crystal, symmetry, method, calculated difference between the direct and fundamental G0W0 band gaps without excitonic effects [eV]
hexagonal CsO6ScSe2, P6_3, G0W0 from r2SCAN, 0.06
trigonal Ba3N2O12Si6, P-3, G0W0 from r2SCAN, 0.26
orthorhombic AlAsTeZn, Pmn2_1, G0W0 from r2SCAN, 0.00